Formula, Space group, Theory, Remark, Atomic volume [A^3/atom]
BaNi2Pb2O7, I4/mmm, r2SCAN, not the ground state, 13.4